Simulation summary

BiMnGaO₅ (space group Pbam, no. 55) by r2SCAN+U => C44 63.0 GPa, C55 88.7 GPa, C66 84.4 GPa
C15H16O4S (space group P-1) by r2SCAN+rVV10 => C24 -0.3 GPa, C25 1.9 GPa, C26 -2.1 GPa, C34 -2.3 GPa, C35 0.8 GPa, C36 -2.1 GPa
Y2ScRhAl3Si2 (space group Amm2) by r2SCAN => C44 73.5 GPa, C55 103 GPa, C66 105 GPa
BaS₂O₇ (space group P1̄, no. 2) by r2SCAN => C11 39.4 GPa, C12 12.3 GPa, C13 16.1 GPa, C22 33.2 GPa, C23 27.0 GPa, C33 38.4 GPa
Fe₆GaGe (space group P4/mmm, no. 123) by r2SCAN (remark: elastically unstable) => C11 303 GPa, C12 34.3 GPa, C13 128 GPa, C33 260 GPa, C44 72.2 GPa, C66 -13.5 GPa
Mg₂GaNbN₄ (space group Pmn2₁, no. 31) by r2SCAN => C44 73.1 GPa, C55 74.1 GPa, C66 58.6 GPa
C₁₅H₉ClO (space group P2₁, no. 4) by r2SCAN+rVV10 => C11 16.3 GPa, C12 7.6 GPa, C13 8.1 GPa, C22 27.1 GPa, C23 15.2 GPa, C33 19.1 GPa
La₆MgRu₂ (space group C2/m, no. 12) by r2SCAN => C46 -4.1 GPa
Ba₂FeSbS₅ (space group Pnma, no. 62) by r2SCAN+rVV10 => C44 31.2 GPa, C55 17.0 GPa, C66 15.8 GPa
Sc₃NbRu₄ (space group I4/mmm, no. 139) by r2SCAN => C11 291 GPa, C12 150 GPa, C13 99.8 GPa, C33 325 GPa, C44 66.4 GPa, C66 121 GPa
CsSb₂S₄ (space group P1̄, no. 2) by r2SCAN+rVV10 => C44 21.3 GPa, C55 13.9 GPa, C66 14.1 GPa, C14 2.1 GPa, C15 1.7 GPa, C16 8.4 GPa
C₂₄H₁₈BrCo₂KO₈ (space group P1̄, no. 2) by r2SCAN+rVV10 => C44 14.1 GPa, C55 11.4 GPa, C66 8.5 GPa, C14 3.5 GPa, C15 1.3 GPa, C16 0.9 GPa
Zr₂Mn₅B₄ (space group Fmmm, no. 69) by r2SCAN => C11 349 GPa, C12 108 GPa, C13 29.2 GPa, C22 271 GPa, C23 159 GPa, C33 270 GPa
SrScZn17 (space group R3m) by r2SCAN => C11 155 GPa, C12 56.4 GPa, C13 44.6 GPa, C33 172 GPa, C44 50.1 GPa, C14 -2.7 GPa
Sc₄MgGa₃ (space group R3̄m, no. 166) by r2SCAN => C11 157 GPa, C12 50.0 GPa, C13 23.3 GPa, C33 172 GPa, C44 32.0 GPa, C14 -21.8 GPa
LaSiB (space group P6̄m2, no. 187) by r2SCAN => C11 255 GPa, C12 27.3 GPa, C13 70.1 GPa, C33 197 GPa, C44 110 GPa
ScU₃O₁₀ (space group P1̄, no. 2) by r2SCAN+U => C24 19.0 GPa, C25 -6.7 GPa, C26 -39.5 GPa, C34 25.2 GPa, C35 40.4 GPa, C36 -30.0 GPa
TaMo₂Te₆ (space group C2/m, no. 12) by r2SCAN+rVV10 => C46 15.2 GPa
Sr₈SbP₄ (space group C2/m, no. 12) by r2SCAN+rVV10 => C11 29.9 GPa, C12 12.0 GPa, C13 10.4 GPa, C22 48.7 GPa, C23 18.6 GPa, C33 50.3 GPa
C₂₆H₃₆Cd₂N₂S₆ (space group P1̄, no. 2) by r2SCAN+rVV10 => C24 -0.1 GPa, C25 -0.4 GPa, C26 2.5 GPa, C34 -4.2 GPa, C35 -2.8 GPa, C36 3.4 GPa
L12 Mn₃Sb by r2SCAN => C11 135 GPa, C12 38.3 GPa, C44 39.7 GPa
PbTiO₃ (space group C2/m, no. 12) by r2SCAN+rVV10 => C44 29.9 GPa, C55 50.8 GPa, C66 58.5 GPa, C15 -42.8 GPa, C25 14.4 GPa, C35 5.4 GPa
MgSO₄·5H₂O (space group P1̄, no. 2) by r2SCAN+rVV10 => C24 1.4 GPa, C25 -4.4 GPa, C26 -6.5 GPa, C34 -5.0 GPa, C35 -4.6 GPa, C36 -1.4 GPa
Ca₂NiF₆ (space group P4₂/mnm, no. 136) by r2SCAN+U => C11 101 GPa, C12 79.8 GPa, C13 65.3 GPa, C33 159 GPa, C44 23.8 GPa, C66 77.3 GPa